Calculated properties

Calculations on Pb2SnCdSe4 (space group Pm) with GGA-PBEsol yield a lowest zone-center optical phonon frequency (negative if imaginary) of 20.37 cm⁻¹.

With r2SCAN meta-GGA, we obtain for Ca5NbO6 (space group C2/m) a lowest zone-center optical phonon frequency (negative if imaginary) of 119.7 cm⁻¹.

With GGA-PBEsol, we obtain for V2Cu (space group Fmmm) a lowest zone-center optical phonon frequency (negative if imaginary) of 124.1 cm⁻¹, an electron-phonon coupling constant λ of 0.439 and a mean free path of electrons at room temperature of 5.353 nm.

Calculations on AgIn2SnBi (space group P3m1) with r2SCAN meta-GGA yield a lowest zone-center optical phonon frequency (negative if imaginary) of 53.62 cm⁻¹.

Calculations on InAl3P2As2 (space group Cmm2) with GGA-PBEsol yield a lowest zone-center optical phonon frequency (negative if imaginary) of 75.16 cm⁻¹, an average lattice thermal conductivity at room temperature of 22.47 W/(m K) and a lattice thermal conductivity (κ_xx + κ_yy + κ_zz)/3 at room temperature with one isotope per element of 22.51 W/(m K).

Calculations on NiPSe (space group P3m1) with DFT-LDA yield a lowest zone-center optical phonon frequency (negative if imaginary) of 126.1 cm⁻¹.

With MACE-MPA-0+D3(BJ) (machine-learned potential), we obtain for stannite-type Cu2HgGeS4 (+3.38% shear, axes [001] and [110]) a lowest zone-center optical phonon frequency (negative if imaginary) of 36.44 cm⁻¹.

With HSE06 hybrid DFT, we obtain for BaAuSn (space group P6_3/mmc) (biaxially strained by +1.5% in the (11-20) plane) a lowest zone-center optical phonon frequency (negative if imaginary) of 29.15 cm⁻¹.

Calculations on TaNiCu (space group P-6m2) with EAM (force field) yield a lowest zone-center optical phonon frequency (negative if imaginary) of 10.30 cm⁻¹.

With r2SCAN meta-GGA, we obtain for LaAuAs (space group I4_1md) a lowest zone-center optical phonon frequency (negative if imaginary) of -34.41 cm⁻¹.

With SG4, we obtain for B2AsN (space group P-4m2) (P = 2 GPa) a lowest zone-center optical phonon frequency (negative if imaginary) of 295.4 cm⁻¹.

Calculations on LaAl2Si2 (space group P-3m1) with r2SCAN meta-GGA yield a lowest zone-center optical phonon frequency (negative if imaginary) of 135.0 cm⁻¹.

With r2SCAN meta-GGA, we obtain for cubic Pt3Al (biaxially strained by -2.4% in the (001) plane) a lowest zone-center optical phonon frequency (negative if imaginary) of 101.4 cm⁻¹.

Calculations on ScGaAl2O6 (space group R3m) with r2SCAN meta-GGA yield a lowest zone-center optical phonon frequency (negative if imaginary) of 117.7 cm⁻¹, a mean electronic dielectric constant ε_∞ of 3.621, an orientationally averaged refractive index in the long-wavelength limit of 1.903 and a n_e − n_o of -0.060.

Calculations on AlSiO3 (space group P-31m) with PET-MAD-S 1.6 (machine-learned potential) yield a lowest zone-center optical phonon frequency (negative if imaginary) of 271.0 cm⁻¹, an average lattice thermal conductivity at room temperature of 51.22 W/(m K), a κ_L (⊥ c, 300 K) of 57.55 W/(m K), a lattice thermal conductivity κ_L along c at room temperature of 38.55 W/(m K) and a lattice thermal conductivity (κ_xx + κ_yy + κ_zz)/3 at room temperature with one isotope per element of 51.50 W/(m K).

With r2SCAN meta-GGA, we obtain for ZnS (space group P3m1) (under biaxial strain of +2% in the (11-20) plane, other dimensions fixed) a lowest zone-center optical phonon frequency (negative if imaginary) of 27.93 cm⁻¹, a mean electronic dielectric constant ε_∞ of 5.428 and an orientationally averaged refractive index in the long-wavelength limit of 2.330. In the lab, unstrained ZnS (sphalerite, F-43m) shows a refractive index of 2.368 (visible). In the lab, unstrained ZnS (zincblende, F-43m) shows an electronic permittivity of 5.105 (polycrystal, CVD multispectral grade, high-frequency limit).